Formula	Symmetry	Case	Method	Remark	Result
ordered Al0.5Ga0.5Pt	I4/mmm	-	mBEEF	-	electronic density of states near the Fermi level (within about 0.2 eV) 0.352 states/eV per atom; Fermi-surface average of vF 9.555 10⁵ m/s
CuCd2InSe4	Cm	-	r2SCAN+rVV10	-	absolute value of the nuclear quadrupole coupling constant of indium 100 MHz; highest nuclear quadrupole resonance frequency of indium 16.4 MHz
ordered Ga0.8Al0.2As	R3m	-	GGA-PBEsol	doubtful	orientationally averaged electronic relative permittivity εr,∞ 13.06; directionally averaged lattice thermal conductivity κL at 300 K 29.24 W/m·K; 300 K lattice thermal conductivity (LTC) transverse to the c axis 32.45 W/m·K; lattice thermal conductivity κL along c at 300 K 22.83 W/m·K; average lattice thermal conductivity of the isotopically pure crystal at 300 K 29.68 W/m·K; isotropically averaged refractive index n(λ → ∞) 3.615
SrZn2PbTeSe3	Pm	-	DD-r2SCANH	-	computed direct gap Eg,dir 2.535 eV
RhLaH6	R-3m	-	HSE	-	single-crystal elastic constant C13 36.99 GPa; single-crystal elastic constant C33 110.6 GPa; single-crystal elastic constant C44 40.84 GPa; ν_VRH 0.227; polycrystalline P-wave velocity 4.852 km/s; polycrystalline shear wave velocity 2.884 km/s
Li2NaAsSe4	I-42m	-	r2SCAN+rVV10	-	effective mass of electrons 0.51 m0
Ga4Au3NiCa2	P-4m2	-	HISS	-	computed VBM–CBM gap 0.0 eV
YSrF5	C2/c	strontium-site lithium	r2SCAN with HSE06 band edges	further charges may be stable	emission FWHM at 300 K for electron capture in charge state 0 1.07 eV